Calculated properties

We ran r2SCAN on C4Hf2SiZr (space group P3m1) and found that its unit cell volume is 117.0 Å³ and its number of formula units Z is 1.
When CaHgCl4 (space group P21/c) is calculated with r²SCAN+rVV10, the volume of the conventional unit cell (12 atoms) is 325.4 Å³ and the volume per atom is 27.12 Å³.
We ran r²SCAN+rVV10 on Cl4I2TiTl2 (space group I4/mmm) and found that its unit cell volume (Z = 2) is 535.7 Å³.
We ran r2SCAN on ordered Si0.5Ge0.5 (space group P3m1) and found that its unit cell volume (10 atoms) is 213.0 Å³ and its volume per atom is 21.30 Å³.
When AlInMg5 (space group P4/mmm) is calculated with r2SCAN, the volume of the unit cell is 162.3 Å³ and the number of atoms in the cell is 7.
When lanthanum yttriate (space group P21/m) is calculated with LDA, the unit cell volume is 177.5 Å³, the number of formula units Z is 2 and the volume per atom is 17.75 Å³.
We ran LDA on AgF2 (space group Cmce) and found that its volume of the conventional unit cell (Z = 4) is 155.7 Å³ and its volume per atom is 12.97 Å³.
We ran MACE-MPA-0 (machine-learned potential) on La2TaN3O (space group Immm) and found that its unit cell volume (14 atoms) is 209.4 Å³.
We ran PBEsol on hexagonal InNi2 (space group P63/mmc) and found that its unit cell volume is 80.64 Å³ and its number of atoms in the cell is 6.
When Sn2GeSi (space group R3m) is calculated with PET-OMat-S (machine-learned potential), the conventional cell volume (hexagonal axes) is 348.1 Å³ and the number of atoms in the cell is 12.
We ran PBE on AgMo (space group Cmmm) and found that its unit cell volume is 65.68 Å³ and its number of formula units Z is 2.
We ran r2SCAN on Bi2Sc3Se (space group P-3m1) and found that its unit cell volume (6 atoms) is 148.4 Å³.
We ran PBEsol on AgLi3 (space group Fm-3m) and found that its volume of the conventional unit cell is 258.6 Å³, its number of atoms in the cell is 16 and its volume per atom is 16.16 Å³.
When AgMg2Pt (space group P4/mmm) is calculated with PBEsol, the volume of the unit cell (4 atoms) is 66.10 Å³.
We ran r2SCAN on ordered Ba0.75Ca0.25O (space group Pm-3m) and found that its cell volume V (8 atoms) is 158.1 Å³ and its volume per atom is 19.76 Å³.
When MgS4Y8 (space group I4/m) is calculated with r²SCAN+rVV10, the unit-cell volume is 666.4 Å³ and the number of atoms in the cell is 26.
When AgPrSb2 (space group P4/nmm) is calculated with r2SCAN, the volume of the unit cell (8 atoms) is 208.1 Å³.
When Cs4I13OsPr6 (space group C2/m) is calculated with r²SCAN+rVV10, the volume of the conventional unit cell (Z = 2) is 2137 Å³.
We ran GAM on Al3Co2Si (space group Pn-3m) and found that its cell volume V (12 atoms) is 168.2 Å³ and its volume per atom is 14.02 Å³.
When Fe2LaO6Pb (space group Imm2) is calculated with r²SCAN+U, the volume of the conventional unit cell (20 atoms) is 239.0 Å³.
We ran r2SCAN on ErCoGa (space group Pnma) and found that its cell volume is 210.2 Å³ and its number of formula units Z is 4.
We ran r²SCAN+SOC on AgCl5FFrSn (space group P1) and found that its unit-cell volume (9 atoms) is 284.1 Å³.
We ran r2SCAN on Au2CaIn2 (space group Pnma) and found that its unit cell volume (Z = 4) is 471.0 Å³.
We ran PBE on CuO3Os (space group R-3c) and found that its conventional cell volume (hexagonal axes, Z = 6) is 319.1 Å³ and its volume per atom is 10.64 Å³.
When Pb3S2Te (space group P-3m1) is calculated with r2SCAN, the unit-cell volume (Z = 1) is 175.1 Å³.
We ran r²SCAN+U on ZnMoO4 (space group C2/m) and found that its volume of the unit cell is 643.2 Å³ and its number of formula units Z is 8.
We ran MS1 on manganese aluminum (space group Pm-3m) (remark: doubtful) and found that its cell volume is 27.38 Å³ and its number of formula units Z is 1.
We ran r2SCAN on Ru2FeSi (space group Fm-3m) and found that its unit cell volume is 202.6 Å³ and its number of atoms in the cell is 16.
When ordered In1.5Al0.5SbTe3 (space group C2/m) is calculated with HSEsol, the unit-cell volume (24 atoms) is 714.1 Å³ and the volume per atom is 29.75 Å³.
When As4KrO6Xe (space group F-43m) is calculated with vdW-DF3-opt2, the volume of the conventional unit cell (48 atoms) is 1221 Å³.
When ordered Sc0.25Ga0.5Al0.25N (space group P-42m) is calculated with MACE-MPA-0 (machine-learned potential), the unit cell volume (8 atoms) is 96.69 Å³ and the volume per atom is 12.09 Å³.
We ran LDA on CHf2N (space group I41/amd) and found that its conventional cell volume is 185.1 Å³ and its number of atoms in the cell is 16.